Computed values

Calculations on PtNd$_2$Na$_2$O$_6$ [C2] with r²SCAN yield a formation energy of -2.38 eV atom⁻¹.

With r2SCAN+rVV10, we obtain for SnScTlS$_3$ [Cmcm] a formation energy of -1.12 eV atom⁻¹.

Calculations on CaNaI$_3$ [P$\bar{6}$c2] with r2SCAN+rVV10 yield a formation energy of -1.65 eV atom⁻¹.

With r²SCAN, we obtain for CaAuCd [Pnma] a formation energy of -0.67 eV atom⁻¹.